Simulation summary

r2SCAN gives Fe5Ga3Si2 (space group Cmcm) a maximum sphere-projected spin moment of 2.44 μB and a min E(other magnetic orders) − min E(altermagnetic orders) of -83 meV per magnetic atom.

r2SCAN predicts that La₃GaCrS₇ (space group P6₃, no. 173) has a maximum sphere-projected spin moment of 3.36 μB and a min E(other magnetic orders) − min E(altermagnetic orders) of -149 meV per magnetic atom.

r2SCAN gives SrFeAl4 (space group Pmma) a maximum sphere-projected spin moment of 1.64 μB.

r2SCAN predicts that SrCo₂In₅ (space group Immm, no. 71) has a maximum sphere-projected spin moment of 1.54 μB.